Task: estimate the DFT (r2SCAN) result for CmNbO4 in P2/c.
Answer: EFG Vzz (Nb) -11.7 ×10²¹ V/m², EFG asymmetry parameter η at the Nb site 0.15, absolute value of eQV_zz/h at the niobium nucleus 90.6 MHz and Nb NQR frequency ν_NQR (highest line) 15.1 MHz

Q: What does DFT (r2SCAN) give for RaAm(CO3)2F in R-3m?
A: The EFG Vzz (F) is 1.56 ×10²¹ V/m² and the EFG asymmetry parameter η at the F site is 0.24.

Task: estimate the DFT (r2SCAN) result for EuRu(PO4)2 in C2/m.
Answer: EFG Vzz (Ru) -13.6 ×10²¹ V/m², EFG asymmetry parameter η at the Ru site 0.07, absolute value of eQV_zz/h at the ruthenium nucleus 152 MHz, Ru NQR frequency ν_NQR (highest line) 45.5 MHz, EFG Vzz (P) -1.89 ×10²¹ V/m² and EFG asymmetry parameter η at the P site 0.01

Q: What does DFT (r2SCAN) give for Co4In in I4/m?
A: The EFG Vzz (Co) is -2.04 ×10²¹ V/m², the EFG asymmetry parameter η at the Co site is 0.85, the absolute value of eQV_zz/h at the cobalt nucleus is 20.7 MHz, the Co NQR frequency ν_NQR (highest line) is 4.09 MHz, the EFG Vzz (In) is -0.13 ×10²¹ V/m² and the EFG asymmetry parameter η at the In site is 0.00.